Simulation summary

| crystal | symmetry | case | theory | remark | electron work function [eV] |
|---|---|---|---|---|---|
| Pt2Mo-type MoNi2 | Immm | (015) surface, no spin | r²SCAN | - | 4.88 |
| Mg8ZnGa2 | C2/m | (001) surface, ending in Mg over Ga | r²SCAN | - | 3.64 |
| S5 Sc6(10-1) | C2/m, #12 | - | r²SCAN+rVV10 | - | 2.86 |
| ThMnB4 | Pbam | (211) surface | r²SCAN | - | 3.45 |
| N4 Nb1 Ti3(210) | Pm-3m, #221 | Ti2N2-terminated, with TiNbN2 beneath | r²SCAN | - | 2.95 |
| Mo1 Rh1 Zr6(100) | I4/mmm, #139 | film thickness 9.3 Å | GGA-PBEsol | - | 4.04 |
| Ga4 Ir1 La2 Pd3(112) | P-4m2, #115 | PdGa-terminated, with La2IrPdGa2 beneath | r²SCAN | - | 3.80 |
| TiMnSb | Pnma | (010) surface, 7.6 Å film | BLYP | doubtful | 3.44 |